formula & space group & system & theory & remark & result \\
\hline
KAg3HfSe4 & P-43m & - & GAM & - & lowest optical phonon frequency at Γ (imaginary shown as negative) 32.29 cm^-1; average high-frequency dielectric constant 4.638; zero-frequency electronic refractive index (directional average) 2.154; extraordinary minus ordinary refractive index 0.000 \\
Ru3Ni2Al5 & P2/m & - & PBEsol & - & lowest optical phonon frequency at Γ (imaginary shown as negative) 145.8 cm^-1; total EPC strength λ 0.105; electron mean free path at 300 K 28.38 nm \\
cubic silver indium titanium selenide (Ag3InTiSe4) & P-43m & - & r2SCAN+rVV10 and r2SCAN & - & strongest infrared line wavenumber 303 cm^-1; integrated IR intensity (strongest peak) 651 km/mol; sum of infrared (IR) band intensities 1079 km/mol; highest polar longitudinal optical phonon frequency 313 cm^-1 \\
Ca2SrZr2O7 & I4/mmm & - & Hartree-Fock & - & calculated lowest direct bandgap 13.68 eV \\
hexagonal Sr-Pt-Sn compound SrPtSn & P-62m & - & r2SCAN & - & DOS at the Fermi level 0.41 per eV per atom \\
orthorhombic Ca-Ni-In compound CaNiIn2 & Cmcm & - & r2SCAN & - & real part of the dielectric constant at a wavelength of 633 nm 2.1; imaginary part of the dielectric function at 633 nm 18 \\
amorphous Co60Fe20B20 & - & - & r2SCAN & a learned potential made the glass; this method failed its lab check & vibrational thermal conductivity κ_vib (300 K) 0.96 W/m·K \\
orthorhombic cesium ruthenium oxide (Cs2RuO4) & Pnma & - & r2SCAN & - & m_e* 25.00 m0 \\
monoclinic Ag2HgSnSTe3 & Cm & - & LDA & - & cell volume per atom 29 Å3/atom \\
Sr2Pd6Ge & Fm-3m & - & r2SCAN & - & ε_2^inter(3 eV) 9.8; ε_2^inter(5 eV) 5.2 \\
tetragonal La-Ni-Ga-Sn compound La2Ni4GaSn3 & P-4m2 & - & r2SCAN & - & avg. Bader vol. (La) 22.1 Å^3; avg. Bader vol. (Ni) 16.6 Å^3; avg. Bader vol. (Ga) 17.9 Å^3; avg. Bader vol. (Sn) 22.6 Å^3 \\
tetragonal garnet CaGeO3 & - & - & r2SCAN & - & average on-site harmonic force constant for calcium 150 N/m; average on-site harmonic force constant for germanium 510 N/m; average on-site harmonic force constant for oxygen 239 N/m \\
tetragonal Ta-Pd-Au compound TaPd6Au & P4/mmm & - & r2SCAN & - & unscreened Drude ħω_p 4.63 eV; lowest bare plasma energy over all polarisations 3.60 eV; lowest plasmon energy 21.69 eV; total solar absorptance of an opaque surface 39 %; T_vis of a 10 nm film 11 %; spectral width of the hyperbolic regime 0.00 eV \\
Mn4Ni15Pd & P4/mmm & - & r2SCAN + SOC & - & μ₀M_spin 1.28 T \\
rhombohedral Sr-Cu-Au-Zn compound SrCuAu4Zn2 & R-3m & - & r2SCAN & - & modulus of the copper nuclear quadrupole coupling e²Qq/h 1.89 MHz; maximum copper nuclear quadrupole resonance (NQR) frequency 0.943 MHz; electric field gradient V_zz at Zn 3.65 ×10²¹ V/m²; asymmetry parameter of the electric field gradient at Zn 0.00; modulus of the zinc nuclear quadrupole coupling e²Qq/h 10.8 MHz; maximum zinc nuclear quadrupole resonance (NQR) frequency 3.23 MHz \\
monoclinic cerium titanium oxide (CeTiO4) & P2/c & - & r2SCAN & - & m_e* 11.00 m0 \\
trigonal Rh-Ir compound Rh7Ir2 & P-31m & - & r2SCAN & - & r2SCAN work of adhesion W_ad to α-Al₂O₃(0001) 1.52 J m-2; specific interfacial energy with the (0001) face of α-alumina calculated using r2SCAN 2.63 J m-2; r2SCAN ratio of work of adhesion on sapphire(0001) to work of cohesion 0.34 \\
GaAs/Al0.4375In0.5625P interface (substrate: GaAs(001)) & - & - & HSE06 + SOC & - & conduction band offset E_c(Al0.4375In0.5625P) − E_c(GaAs) 0.217 eV; valence band offset E_v(GaAs) − E_v(Al0.4375In0.5625P) 0.682 eV; calculated bandgap of GaAs 1.304 eV; calculated bandgap of Al0.4375In0.5625P 2.203 eV \\
monoclinic C2H6NiO6 & P21/c & - & r2SCAN+U+rVV10 & - & stiffness coefficient c11 60.7 GPa; stiffness coefficient c12 26.9 GPa; stiffness coefficient c13 31.1 GPa; stiffness coefficient c22 43.2 GPa; stiffness coefficient c23 29.5 GPa; stiffness coefficient c33 56.8 GPa \\
Rb2Ag2Zn & Immm & spin-orbit: if heavy & isotropic Eliashberg theory in r2SCAN & - & isotropic Eliashberg T_c (r2SCAN, SOC-corrected where applicable) 0.2 K \\
orthorhombic strontium iridium silicide (SrIrSi2) & Cmcm & - & r2SCAN & - & average Bader charge of Sr 1.37 e; average Bader charge of Ir -1.97 e; average Bader charge of Si 0.30 e \\
Pd2AuZn & Fm-3m & - & r2SCAN & - & shortest Pd–Au distance 2.71 Å; shortest Pd–Zn distance 2.71 Å \\
monoclinic titanium niobium oxide (TiNbO4) & P21/c & - & r2SCAN+U & has imaginary modes; may be too low, without LO-TO splitting & largest phonon frequency in the Brillouin zone 837 cm^-1 \\
orthorhombic Tb-Ni-Sn compound Tb6Ni2Sn & Immm & - & r2SCAN & - & lightness (L*) 77; color coordinate a* 3; b* coordinate in CIELAB colour space 1; colour coordinate C* (CIELAB) 3 \\